DFT results

Compound, Symmetry, Case, Theory, Remark, Surface ionisation energy [eV], observed
TlI3, Pnma, "(001) surface, 14.4 Å film", r²SCAN, -, 6.44, -
tetragonal Ga₂GeS(101) slab, I4̄2d, "terminated by a half-occupied layer of Ga, with S, Ga and Ge beneath, from the bulk band edges", HSE, -, 5.17, -
alpha-RuP₄(001) slab, P2₁/c, "terminated by 2 P, with P beneath, from the bulk band edges", r²SCAN, -, 5.61, -
rhombohedral potassium yttrium telluride KYTe₂(101̄4) slab, R3̄m, -, r²SCAN, -, 4.79, -
ZnIn2SnO6, R3, "(11-20) surface, ending in O over O, O and ZnIn2Sn, from the bulk band edges", r²SCAN, -, 7.74, -
cubic RbNiF₃(100) slab, -, "NiF₂-terminated, with RbF beneath, from the bulk band edges", HSE, -, 8.36, -
zinc-blende GaAs, F-43m, "(100) surface, ending in half a plane of Ga over As, from the bulk band edges", r²SCAN, -, 4.80, "surface ionisation energy 5.4 eV (single crystal, (100) face, 298 K, photoemission yield spectroscopy)"
orthorhombic manganese zinc nitride MnZn₂N₃(100) slab, Cmc2₁, 14.1 Å slab, HSE03, not the ground state; doubtful: this k-mesh is coarse for a metal, 5.15, -
triclinic bismuth niobium oxide Bi₃NbO₇(110) slab, P1̄, "terminated by a half-occupied layer of Bi, with 2 O beneath, from the bulk band edges", HSE, -, 5.10, -
tetragonal silver magnesium gallium sulfide AgMg₂GaS₄(102) slab, I4̄2m, -, r²SCAN, -, 5.87, -
BiCuOSe, P4/nmm, "(101) surface, ending in Bi over CuO, from the bulk band edges", HSE, -, 4.21, -
monoclinic K₃SmAs₂S₈(111̄) slab, C2/c, "terminated by a half-occupied layer of K, with a half-occupied layer of K, a half-occupied layer of K and 3 S beneath, from the bulk band edges", r2SCAN+rVV10, 4f levels left out, 4.52, -